When lithium perrhenate in C222_1 is calculated with r2SCAN meta-GGA, the magnetic moment is 0.00 μB/formula unit. We ran r2SCAN meta-GGA on cubic spinel zinc germanate and found that its magnetic moment is 0.00 μB/formula unit. We ran r2SCAN+rVV10 on Li2SrSnTe4 in I-42m and found that its magnetic moment is 0.00 μB/formula unit. When Ti2CuO5 in C2/c is calculated with r2SCAN+U, the magnetic moment is 0.00 μB/formula unit. When AlGeO3 in P-31m is calculated with HSEsol, the magnetic moment per formula unit is 0.00 μB. We ran HSE12s on Ni2H in P-3m1 (remark: other calculations of this phase find no net moment) and found that its magnetic moment is 1.94 μB/formula unit. When AmRa2SbO6 in R-3m is calculated with r2SCAN meta-GGA, the magnetic moment is 6.0 μB per formula unit. When AlNiCo in P3m1 is calculated with WC (remark: another spin order may be lower), the total spin moment is 1.31 μB/formula unit.